NbMoS3Se, substitutional Br impurity at the Se site in a sheet, 1/6 substitution
functional: r2SCAN+SOC
remark: doubtful
vacuum work function: 5.76 eV